Simulation summary

hybrid DFT (HSE06) predicts that Mn$_2$AlIn$_3$ (No. 69) (remark: another spin order may be lower) has a magnetic moment per formula unit of 7.49 μB.

PBE0 gives PbFeO(BO$_3$) (No. 62) (remark: in its own antiferromagnetic order) a magnetic moment per formula unit of 0.00 μB.

r2SCAN+rVV10 gives MgSb$_2$ (No. 71) a magnetic moment per formula unit of 0.00 μB.

DFT (r2SCAN) predicts that CsRbTe$_2$O$_2$F$_{10}$ (No. 1) has a magnetic moment per formula unit of 0.00 μB.

DFT (r2SCAN) gives Sc4CuS2 (R-3m) (remark: the magnetic order is undecided) a magnetic moment per formula unit of 0.26 μB.

HSE06+D3 predicts that CuGaSi2P4 (I-42m) has a magnetic moment per formula unit of 0.00 μB.

r2SCAN+U gives Ac$_2$NiCrO$_6$ (No. 87) a magnetic moment per formula unit of 4.0 μB.

DFT (r2SCAN) gives monoclinic GaAlO$_3$ (No. 12) a magnetic moment per formula unit of 0.00 μB.